Computed values

When orthorhombic Si1 W1 Zr1 in Pnma, No. 62 is calculated with PET-MAD-S 1.6 (machine-learned potential), the cell volume (12 atoms) is 202.2 Å³ and the volume per atom is 16.85 Å³. We ran r2SCAN meta-GGA on monoclinic Ga1 Li5 S4 in P2<sub>1</sub>/m, No. 11 and found that its cell volume (Z = 2) is 335.4 Å³. We ran r2SCAN meta-GGA on trigonal As1 Ce1 Cu1 H1 in P-3m1, No. 164 and found that its cell volume (Z = 2) is 130.6 Å³ and its volume per atom is 16.33 Å³. When cubic Mn2 Nb1 W1 in Pm-3m, No. 221 is calculated with r2SCAN meta-GGA, the cell volume is 218.8 Å³ and the number of formula units Z is 4. We ran PET-OMat-S (machine-learned potential) on monoclinic Ge1 Li2 Pb1 S3 Se1 in Cm, No. 8 and found that its cell volume (Z = 2) is 356.1 Å³. We ran r²SCAN+rVV10 on Cs4Na3CaSbTe3 in P4/nmm and found that its cell volume is 969.1 Å³ and its number of formula units Z is 2. When triclinic O24 Sc7 V9 in P1, No. 1 is calculated with r²SCAN+U, the cell volume is 442.0 Å³ and the number of formula units Z is 1. We ran r²SCAN+rVV10 on monoclinic Ag2 Hg1 S2 Se2 Sn1 in C2, No. 5 and found that its cell volume (Z = 2) is 413.0 Å³. When orthorhombic Mo1 Ta1 in Pmmm, No. 47 is calculated with DFT (PBEsol), the cell volume is 130.7 Å³ and the number of atoms in the cell is 8. We ran PBE+U on EuPr4ZnTl2 in I4/mcm and found that its cell volume (Z = 4) is 1002 Å³ and its volume per atom is 31.32 Å³. We ran DFT-LDA on double perovskite Ca<sub>3</sub>WO<sub>6</sub> and found that its cell volume (Z = 2) is 245.0 Å³ and its volume per atom is 12.25 Å³. We ran PET-OMAD-S (machine-learned potential) on hexagonal C1 N2 Tl1 in P6<sub>3</sub>/mmc, No. 194 and found that its cell volume (8 atoms) is 131.9 Å³. When olivine-type NaLuSiO<sub>4</sub> is calculated with r2SCAN meta-GGA, the cell volume is 353.6 Å³ and the number of formula units Z is 4. We ran DFT (PBEsol) on Al3Nb3C4 in P3m1 and found that its cell volume is 123.7 Å³ and its number of atoms in the cell is 10. We ran DFT (PBE) on rhombohedral Cr1 Cu1 S2 in R3m, No. 160 and found that its cell volume (hexagonal axes) is 197.8 Å³, its number of atoms in the cell is 12 and its volume per atom is 16.48 Å³. We ran r²SCAN+rVV10 on rhombohedral Ga1 P1 S1 Zn1 in R3m, No. 160 and found that its cell volume (hexagonal axes, 24 atoms) is 474.7 Å³ and its volume per atom is 19.78 Å³.